Simulation summary

* La<sub>6</sub>Pt<sub>2</sub>In (C2/m): DFT (r2SCAN) electron occupation of the 5d subshell per lanthanum atom 2.3, La 5d-band center vs. E<sub>F</sub> (occupied states) -1.62 eV, electron occupation of the 4f subshell per lanthanum atom 0.2, La 4f-band center vs. E<sub>F</sub> (occupied states) -1.47 eV, electron occupation of the 5d subshell per platinum atom 8.8, Pt 5d-band center vs. E<sub>F</sub> (occupied states) -3.54 eV
* K<sub>5</sub>BaZrAs<sub>4</sub> (Cc): r2SCAN+rVV10 electron occupation of the 3p subshell per potassium atom 6.0, K 3p-band center vs. E<sub>F</sub> (occupied states) -14.28 eV, electron occupation of the 5p subshell per barium atom 6.0, Ba 5p-band center vs. E<sub>F</sub> (occupied states) -13.13 eV, electron occupation of the 4d subshell per zirconium atom 2.9, electron occupation of the 4s subshell per arsenic atom 1.7
* NaSbO<sub>2</sub>F<sub>2</sub> (P2<sub>1</sub>/c): DFT (r2SCAN) electron occupation of the 2p subshell per fluorine atom 5.7, band center ε_2p − E<sub>VBM</sub> of occupied F states -3.07 eV
* cesium hexafluoroscandate (Cs<sub>3</sub>ScF<sub>6</sub>) (P4/mnc): DFT (r2SCAN) electron occupation of the 5p subshell per cesium atom 5.9, band center ε_5p − E<sub>VBM</sub> of occupied Cs states -4.68 eV, electron occupation of the 3d subshell per scandium atom 1.0, band center ε_3d − E<sub>VBM</sub> of occupied Sc states -1.41 eV, electron occupation of the 2p subshell per fluorine atom 5.7, band center ε_2p − E<sub>VBM</sub> of occupied F states -0.79 eV
* SrCa<sub>3</sub>Pt<sub>8</sub> (R3m): DFT (r2SCAN) electron occupation of the 5d subshell per platinum atom 9.2, Pt 5d-band center vs. E<sub>F</sub> (occupied states) -3.37 eV
* La<sub>2</sub>Ir<sub>2</sub>In (P4/mbm): DFT (r2SCAN) electron occupation of the 5s subshell per indium atom 1.2, In 5s-band center vs. E<sub>F</sub> (occupied states) -5.68 eV, electron occupation of the 5p subshell per indium atom 2.0, In 5p-band center vs. E<sub>F</sub> (occupied states) -2.38 eV
* thallium molybdate (Tl<sub>2</sub>MoO<sub>4</sub>) (C2): DFT (r2SCAN) electron occupation of the 6s subshell per thallium atom 1.8, band center ε_6s − E<sub>VBM</sub> of occupied Tl states -2.69 eV, electron occupation of the 6p subshell per thallium atom 0.6, band center ε_6p − E<sub>VBM</sub> of occupied Tl states -2.99 eV, electron occupation of the 4d subshell per molybdenum atom 3.5, band center ε_4d − E<sub>VBM</sub> of occupied Mo states -4.04 eV
* ScMg<sub>4</sub>Pd<sub>5</sub> (P4/mmm): DFT (r2SCAN) electron occupation of the 3d subshell per scandium atom 1.8, Sc 3d-band center vs. E<sub>F</sub> (occupied states) -2.65 eV, electron occupation of the 4d subshell per palladium atom 9.6, Pd 4d-band center vs. E<sub>F</sub> (occupied states) -3.41 eV
* ScAg2Bi (P4/mmm): DFT (r2SCAN) electron occupation of the 6p subshell per bismuth atom 3.8, Bi 6p-band center vs. E<sub>F</sub> (occupied states) -3.28 eV
* Na<sub>2</sub>UGeTe<sub>4</sub> (P2/m): r2SCAN+rVV10 electron occupation of the 5s subshell per tellurium atom 1.7, band center ε_5s − E<sub>VBM</sub> of occupied Te states -10.72 eV, electron occupation of the 5p subshell per tellurium atom 4.5, band center ε_5p − E<sub>VBM</sub> of occupied Te states -2.18 eV
* Ca<sub>6</sub>SnGe<sub>2</sub> (Immm): DFT (r2SCAN) electron occupation of the 5s subshell per tin atom 1.7, Sn 5s-band center vs. E<sub>F</sub> (occupied states) -7.20 eV, electron occupation of the 5p subshell per tin atom 4.2, Sn 5p-band center vs. E<sub>F</sub> (occupied states) -1.87 eV, electron occupation of the 4s subshell per germanium atom 1.7, Ge 4s-band center vs. E<sub>F</sub> (occupied states) -8.20 eV
* YAg3Se3 (R-3): DFT (r2SCAN) electron occupation of the 4d subshell per silver atom 9.8, band center ε_4d − E<sub>VBM</sub> of occupied Ag states -3.64 eV, electron occupation of the 4d subshell per yttrium atom 1.8, electron occupation of the 4p subshell per selenium atom 4.8, band center ε_4p − E<sub>VBM</sub> of occupied Se states -2.64 eV
* V<sub>5</sub>RuGa<sub>2</sub> (P-4m2): DFT (r2SCAN) electron occupation of the 4p subshell per gallium atom 2.6, Ga 4p-band center vs. E<sub>F</sub> (occupied states) -3.00 eV
* NbV<sub>2</sub>Sn (Ama2): DFT (r2SCAN) electron occupation of the 4d subshell per niobium atom 4.5, Nb 4d-band center vs. E<sub>F</sub> (occupied states) -1.93 eV, electron occupation of the 3d subshell per vanadium atom 3.9, V 3d-band center vs. E<sub>F</sub> (occupied states) -1.46 eV, electron occupation of the 5s subshell per tin atom 1.3, Sn 5s-band center vs. E<sub>F</sub> (occupied states) -8.50 eV
* CaPtAl4 (Cmcm): DFT (r2SCAN) electron occupation of the 5d subshell per platinum atom 9.1, Pt 5d-band center vs. E<sub>F</sub> (occupied states) -4.54 eV, electron occupation of the 3p subshell per aluminum atom 2.3, Al 3p-band center vs. E<sub>F</sub> (occupied states) -3.26 eV
* Cu<sub>5</sub>Zn<sub>4</sub> (I4/mmm): DFT (r2SCAN) electron occupation of the 3d subshell per copper atom 9.8, Cu 3d-band center vs. E<sub>F</sub> (occupied states) -3.29 eV, electron occupation of the 3d subshell per zinc atom 10, Zn 3d-band center vs. E<sub>F</sub> (occupied states) -7.83 eV
* La<sub>2</sub>Ir<sub>3</sub>AgGa<sub>4</sub> (P-4m2): DFT (r2SCAN) electron occupation of the 4d subshell per silver atom 9.7, Ag 4d-band center vs. E<sub>F</sub> (occupied states) -5.66 eV, electron occupation of the 4s subshell per gallium atom 1.2, Ga 4s-band center vs. E<sub>F</sub> (occupied states) -6.95 eV, electron occupation of the 4p subshell per gallium atom 2.1, Ga 4p-band center vs. E<sub>F</sub> (occupied states) -3.22 eV
* V<sub>6</sub>SiSb (Pm-3): DFT (r2SCAN) electron occupation of the 5p subshell per antimony atom 3.7, Sb 5p-band center vs. E<sub>F</sub> (occupied states) -4.46 eV
* Ge5As2Te8 (P-3m1): r2SCAN+rVV10 electron occupation of the 4s subshell per germanium atom 1.9, Ge 4s-band center vs. E<sub>F</sub> (occupied states) -7.73 eV, electron occupation of the 4p subshell per germanium atom 2.2, Ge 4p-band center vs. E<sub>F</sub> (occupied states) -4.25 eV, electron occupation of the 4s subshell per arsenic atom 1.9, As 4s-band center vs. E<sub>F</sub> (occupied states) -11.24 eV
* Sc<sub>4</sub>CuGa<sub>3</sub> (R-3m): DFT (r2SCAN) electron occupation of the 3d subshell per scandium atom 1.9, Sc 3d-band center vs. E<sub>F</sub> (occupied states) -1.89 eV, electron occupation of the 3d subshell per copper atom 9.7, Cu 3d-band center vs. E<sub>F</sub> (occupied states) -3.17 eV, electron occupation of the 4s subshell per gallium atom 1.2, Ga 4s-band center vs. E<sub>F</sub> (occupied states) -6.69 eV
* Ti<sub>2</sub>FePdSb<sub>2</sub> (I-42d): DFT (r2SCAN) electron occupation of the 5s subshell per antimony atom 1.5, band center ε_5s − E<sub>VBM</sub> of occupied Sb states -10.44 eV, electron occupation of the 5p subshell per antimony atom 3.8, band center ε_5p − E<sub>VBM</sub> of occupied Sb states -3.84 eV
* Y<sub>4</sub>Pd<sub>3</sub>Ga<sub>16</sub> (P4/mmm): DFT (r2SCAN) electron occupation of the 4d subshell per yttrium atom 2.3, Y 4d-band center vs. E<sub>F</sub> (occupied states) -3.02 eV, electron occupation of the 4d subshell per palladium atom 9.2, Pd 4d-band center vs. E<sub>F</sub> (occupied states) -4.32 eV, electron occupation of the 4s subshell per gallium atom 1.1, Ga 4s-band center vs. E<sub>F</sub> (occupied states) -6.80 eV
* NaPbF<sub>3</sub> (R3c): DFT (r2SCAN) electron occupation of the 6s subshell per lead atom 1.8, band center ε_6s − E<sub>VBM</sub> of occupied Pb states -4.41 eV, electron occupation of the 6p subshell per lead atom 0.7, band center ε_6p − E<sub>VBM</sub> of occupied Pb states -2.86 eV, electron occupation of the 2p subshell per fluorine atom 5.7, band center ε_2p − E<sub>VBM</sub> of occupied F states -2.27 eV
* LiMnGe2O6 (C2/c): r2SCAN+U electron occupation of the 3d subshell per manganese atom 4.9, band center ε_3d − E<sub>VBM</sub> of occupied Mn states -3.32 eV, electron occupation of the 4s subshell per germanium atom 0.5, band center ε_4s − E<sub>VBM</sub> of occupied Ge states -8.20 eV, electron occupation of the 4p subshell per germanium atom 1.0, band center ε_4p − E<sub>VBM</sub> of occupied Ge states -5.03 eV